- ZnNiP (P4/nmm): HSE06 min. optical phonon freq. at Γ (imag. as negative) 96.94 cm^-1
- BaPtAl6 (P4/mmm): SOGGA min. optical phonon freq. at Γ (imag. as negative) 87.03 cm^-1
- MgTaPd6 (P4/mmm): EAM (force field) min. optical phonon freq. at Γ (imag. as negative) 83.10 cm^-1
- TiNH (F-43m), sheared by +4.5% between the [001] and [110] axes: r2SCAN min. optical phonon freq. at Γ (imag. as negative) 189.1 cm^-1
- LaYPd2 (P4/mmm): PBEsol min. optical phonon freq. at Γ (imag. as negative) 55.34 cm^-1
- C6H6BrN (P2_1/m), under an applied pressure of 3 GPa: r²SCAN+D3(BJ) min. optical phonon freq. at Γ (imag. as negative) 36.25 cm^-1
- BaIrSnO6 (P312): HSEsol (remark: not the ground state) min. optical phonon freq. at Γ (imag. as negative) 90.50 cm^-1
- ordered SbTeI0.75Cl0.25 (Cm): r²SCAN+D3(BJ) min. optical phonon freq. at Γ (imag. as negative) 17.65 cm^-1
- S (P3_221), uniaxial strain ∥ [0001]: +1.5%: r²SCAN+D3(BJ) min. optical phonon freq. at Γ (imag. as negative) 22.08 cm^-1
- Li2CdSnS3Se (Cm): PET-MAD-S 1.6 (machine-learned potential) min. optical phonon freq. at Γ (imag. as negative) 70.88 cm^-1
- PtPd2Al (P4/mmm): HSE06 min. optical phonon freq. at Γ (imag. as negative) 108.7 cm^-1
- L10 NiFe, +1.5% equibiaxial strain in (110): SevenNet-l3i5 (machine-learned potential) min. optical phonon freq. at Γ (imag. as negative) 165.0 cm^-1
- Ti2WIn (P4/mmm), uniaxial strain ∥ [110]: +1%: PET-OMat-S (machine-learned potential) min. optical phonon freq. at Γ (imag. as negative) 113.1 cm^-1
- MgCd2ZnSe4 (P-42m): PET-OMat-S (machine-learned potential) min. optical phonon freq. at Γ (imag. as negative) 44.12 cm^-1
- ZnHgS2 (Pmn21), -0.75% biaxial strain in the (001) plane: HSE06 min. optical phonon freq. at Γ (imag. as negative) 19.26 cm^-1
- ordered CaGa1.5Al0.5 (Cm): PBEsol min. optical phonon freq. at Γ (imag. as negative) 100.7 cm^-1, λep 0.331, electron mean free path λ (300 K) 8.939 nm
- ZrTe2 (R-3m), at 4.5 GPa: r²SCAN+D3(BJ) min. optical phonon freq. at Γ (imag. as negative) 106.6 cm^-1
- Pb3SnSe4 (R-3m), -2% equibiaxial strain in (0001): CHGNet 0.3.0 (machine-learned potential) min. optical phonon freq. at Γ (imag. as negative) 17.59 cm^-1
- Zr5Ir (Cmmm): PET-OMat-S (machine-learned potential) min. optical phonon freq. at Γ (imag. as negative) 76.96 cm^-1
- InSnSb2 (Cmmm), on the lattice of AuSnSb2: HSE06 min. optical phonon freq. at Γ (imag. as negative) -29.04 cm^-1
- PdRh2Ga3 (P4/mmm): HSE06 min. optical phonon freq. at Γ (imag. as negative) 56.54 cm^-1
- In2YSi2 (I4/mmm): PET-MAD-S 1.6 (machine-learned potential) min. optical phonon freq. at Γ (imag. as negative) -37.83 cm^-1
- CaPd2Ag4 (I4/mmm): r2SCAN min. optical phonon freq. at Γ (imag. as negative) 61.86 cm^-1, ρab (phonon-limited, 300 K) 6.384 uOhm cm, phonon contribution to the c-axis resistivity at 300 K 9.764 uOhm cm, λep 0.154, electron mean free path λ (300 K) 23.16 nm
- LaBiO4 (I4_1/a), at the lattice parameters of LaSbO4: PBEsol min. optical phonon freq. at Γ (imag. as negative) 22.69 cm^-1
- AgVO3 (Cm): PBEsol min. optical phonon freq. at Γ (imag. as negative) 32.63 cm^-1, average ε∞ 4.434, polarization-averaged long-wavelength refractive index 2.106
- Sn3Si6C (Imm2), +1% equibiaxial strain in (001): PBEsol min. optical phonon freq. at Γ (imag. as negative) 53.58 cm^-1
- PtS (P4_2/m), uniaxial strain ∥ [110]: -3%: r2SCAN min. optical phonon freq. at Γ (imag. as negative) 79.91 cm^-1
- RbPtO6Cl (P312), uniaxial strain ∥ [0001]: -1%: r2SCAN min. optical phonon freq. at Γ (imag. as negative) 70.30 cm^-1, average ε∞ 4.263, polarization-averaged long-wavelength refractive index 2.065, birefringence Δn (ne − no) -0.671
- ordered HgSn0.5Si0.5As2 (I-4): PBEsol min. optical phonon freq. at Γ (imag. as negative) 23.09 cm^-1, mean phonon thermal conductivity κph at a temperature of 300 K 1.254 W m-1 K-1, phonon thermal conductivity perpendicular to the c-axis at 300 K 1.363 W m-1 K-1, directionally averaged lattice thermal conductivity at 300 K without isotope scattering 1.260 W m-1 K-1
- AgCu5 (R32): PBEsol min. optical phonon freq. at Γ (imag. as negative) 92.18 cm^-1
- Pt2Te (P6_3/mmc), uniaxial strain ∥ [1-100]: +1.5%: PBEsol min. optical phonon freq. at Γ (imag. as negative) 55.92 cm^-1
- Ba2RuH6 (Fm-3m): PBEsol min. optical phonon freq. at Γ (imag. as negative) 99.11 cm^-1, average ε∞ 4.644, polarization-averaged long-wavelength refractive index 2.155, birefringence Δn (ne − no) 0.000